DFT results

At the MACE-MPA-0 (machine-learned potential) level, MgLaZnIn (space group F-43m) shows a unit-cell volume of 389.7 Å³, a number of atoms in the cell of 16 and a volume per atom of 24.35 Å³.
At the r²SCAN level, HfNiCu (space group Cmcm) shows a unit-cell volume (12 atoms) of 172.6 Å³.